formula & symmetry & method & photon-energy span of the optically clear window above the lowest-lying plasmon mode [eV] & energy width of the hyperbolic regime [eV] & C*$_{ab}$ & color coordinate L* & a* (redness/greenness) & yellowness (b*) \\
\hline
Sr2BiF2 & I4/mmm & r2SCAN+rVV10 & 1.15 & 2.24 & 65 & 82 & -13 & 63 \\